Computed values

Q: What does SevenNet-l3i5 (machine-learned potential) give for WTa₇CN₅ [Amm2]?
A: The unit cell volume (Z = 2) is 335.6 Å³.